Calculated properties

[r²SCAN] tetragonal HfLa4N5 (I4, tetragonal): 5d orbital population per La atom (occupied states) = 1.5, DOS-weighted average of E − E_F over occupied La 5d states = -2.94 eV, 4f orbital population per La atom (occupied states) = 0.2, DOS-weighted average of E − E_F over occupied La 4f states = -2.53 eV, 5d orbital population per Hf atom (occupied states) = 2.0, DOS-weighted average of E − E_F over occupied Hf 5d states = -3.36 eV
[r²SCAN] Pd3Te2 (R32): 4d orbital population per Pd atom (occupied states) = 9.2, DOS-weighted average of E − E_F over occupied Pd 4d states = -3.08 eV, 5s orbital population per Te atom (occupied states) = 1.8, DOS-weighted average of E − E_F over occupied Te 5s states = -12.12 eV, 5p orbital population per Te atom (occupied states) = 4.1, DOS-weighted average of E − E_F over occupied Te 5p states = -4.04 eV
[r²SCAN] monoclinic Na2Cd(SeO4)2·2H2O (P21/c, monoclinic): 4d orbital population per Cd atom (occupied states) = 9.9, occupied Cd 4d band center relative to the valence band maximum = -5.66 eV, 1s orbital population per H atom (occupied states) = 0.4, occupied H 1s band center relative to the valence band maximum = -6.68 eV, 4p orbital population per Se atom (occupied states) = 1.4, occupied Se 4p band center relative to the valence band maximum = -5.07 eV
[r2SCAN+rVV10] chalcopyrite In0.5Al0.5As: 5s orbital population per In atom (occupied states) = 1.0, occupied In 5s band center relative to the valence band maximum = -5.66 eV, 5p orbital population per In atom (occupied states) = 1.7, 3p orbital population per Al atom (occupied states) = 1.7, 4s orbital population per As atom (occupied states) = 1.5, occupied As 4s band center relative to the valence band maximum = -10.67 eV
[r2SCAN+rVV10] C12H13N3S (P-1): 2p orbital population per C atom (occupied states) = 2.8, occupied C 2p band center relative to the valence band maximum = -5.29 eV, 1s orbital population per H atom (occupied states) = 0.6, occupied H 1s band center relative to the valence band maximum = -6.00 eV, 2p orbital population per N atom (occupied states) = 3.0, occupied N 2p band center relative to the valence band maximum = -4.76 eV
[r2SCAN+rVV10] cotunnite (PbCl2) (Pnma): 6s orbital population per Pb atom (occupied states) = 2.0, occupied Pb 6s band center relative to the valence band maximum = -5.63 eV, 6p orbital population per Pb atom (occupied states) = 1.2, 3p orbital population per Cl atom (occupied states) = 5.5, occupied Cl 3p band center relative to the valence band maximum = -1.48 eV
[r²SCAN] tetragonal GaPd3 (P4/mbm, tetragonal): 4d orbital population per Pd atom (occupied states) = 9.3, DOS-weighted average of E − E_F over occupied Pd 4d states = -2.70 eV, 4s orbital population per Ga atom (occupied states) = 1.2, DOS-weighted average of E − E_F over occupied Ga 4s states = -6.86 eV, 4p orbital population per Ga atom (occupied states) = 1.9, DOS-weighted average of E − E_F over occupied Ga 4p states = -3.85 eV
[r2SCAN+U] double perovskite Bi2MnNiO6 (P21/c, monoclinic): 3d orbital population per Mn atom (occupied states) = 4.8, occupied Mn 3d band center relative to the valence band maximum = -4.45 eV, 2p orbital population per O atom (occupied states) = 5.0, occupied O 2p band center relative to the valence band maximum = -3.28 eV
[r²SCAN] hexagonal B3Rh7 (P63mc, hexagonal): 4d orbital population per Rh atom (occupied states) = 8.2, DOS-weighted average of E − E_F over occupied Rh 4d states = -3.04 eV, 2p orbital population per B atom (occupied states) = 2.3, DOS-weighted average of E − E_F over occupied B 2p states = -4.84 eV
[r²SCAN] rhombohedral AcB4Ga3O12 (R32, rhombohedral): 4s orbital population per Ga atom (occupied states) = 0.5, occupied Ga 4s band center relative to the valence band maximum = -6.73 eV, 4p orbital population per Ga atom (occupied states) = 0.8, occupied Ga 4p band center relative to the valence band maximum = -4.58 eV, 6d orbital population per Ac atom (occupied states) = 1.0, occupied Ac 6d band center relative to the valence band maximum = -3.19 eV
[r²SCAN] hexagonal IrMg4PtSn2 (P-6m2, hexagonal): 5d orbital population per Ir atom (occupied states) = 8.5, DOS-weighted average of E − E_F over occupied Ir 5d states = -2.67 eV, 5d orbital population per Pt atom (occupied states) = 9.3, DOS-weighted average of E − E_F over occupied Pt 5d states = -3.95 eV, 5s orbital population per Sn atom (occupied states) = 1.6, DOS-weighted average of E − E_F over occupied Sn 5s states = -8.16 eV
[r²SCAN] orthorhombic CrIr3 (Pmmn, orthorhombic): 3d orbital population per Cr atom (occupied states) = 5.0, DOS-weighted average of E − E_F over occupied Cr 3d states = -2.45 eV, 5d orbital population per Ir atom (occupied states) = 7.8, DOS-weighted average of E − E_F over occupied Ir 5d states = -3.98 eV